{"compound": "intermetallic Cs2RbGaBi2", "space_group": "#72", "method": "r2SCAN+rVV10 shifted to the HSE06 gap", "calculated excess of the optical onset over the energy gap [eV]": 0.23, "direct absorption onset at α = 10 μm⁻¹ [eV]": 1.52, "direct-transition absorption coefficient α(589 nm) [per μm]": 22, "maximum theoretical PV efficiency for a 0.5-micrometer-thick absorber (direct absorption only) [%]": 17.3}
{"compound": "Ti2Al0.75Ga0.25C", "space_group": "P63/mmc", "system": "random alloy", "method": "r2SCAN", "mean first-shell distance R for Ti–Al pairs [angstrom]": 2.87, "mean first-shell distance R for Ti–Ga pairs [angstrom]": 2.86, "average Al–Al nearest-neighbor distance [angstrom]": 3.05, "mean first-shell distance R for Al–Ga pairs [angstrom]": 3.06, "average Ga–Ga nearest-neighbor distance [angstrom]": 3.10}
{"compound": "Sn on SiGe(001)", "method": "r2SCAN with HSE06 band edges", "remark": "this method failed a lab check: a barrier's change between two contacts on one III–V crystal; this method failed a lab check: a barrier's change between two nitrides or other such compounds on Si or Ge", "n-type Schottky barrier height [eV]": 0.80, "p-type Schottky barrier height [eV]": 0.24}
{"compound": "CoPtNi", "space_group": "P3m1", "system": "+1.5% biaxial strain in the (11-20) plane", "method": "r2SCAN", "average DOS within approximately ±0.2 eV of the Fermi level [states/eV per atom]": 0.997, "average vF [10⁵ m/s]": 3.735, "spin polarisation near the Fermi level [%]": -69.11, "largest single-site spin moment (m_max) [μB]": 2.031}
{"compound": "potassium mercury oxide (K2HgO2)", "space_group": "#139", "method": "r2SCAN", "distance to the convex hull [meV/atom]": 0.0, "E_coh [eV atom⁻¹]": 2.77, "crystallographic density Dx [g cm⁻³]": 4.87, "ΔEf with SOC [eV atom⁻¹]": -1.211}
{"compound": "Y3Ni7Si4", "space_group": "C2/m", "method": "r2SCAN", "shortest Ni–Si distance [angstrom]": 2.29, "shortest Y–Ni distance [angstrom]": 2.83, "shortest Y–Si distance [angstrom]": 2.84}
{"compound": "copper mercury aluminum telluride (CuHg2AlTe4)", "space_group": "#31", "method": "r2SCAN + SOC", "remark": "The undoped crystal's own electrons and holes change the coefficient by 10 μV/K or more up to 10¹⁸ per cm³ at 600 K and up to 10¹⁹ at 900 K, and the second set's often at heavier doping and lower temperature too. Those values, of which some even have their sign reversed, hang on the gap, and on giving electrons and holes the same relaxation time. r2SCAN usually makes a gap too narrow. HSE06 gives these bands a gap of 0.80 eV", "undoped c-axis Seebeck coefficient at 600 K [μV/K]": -291, "undoped c-axis Seebeck coefficient at 900 K [μV/K]": -199}
{"compound": "matlockite-type BaClF", "space_group": "#129", "method": "revPBE", "calculated VBM–CBM gap [eV]": 5.62}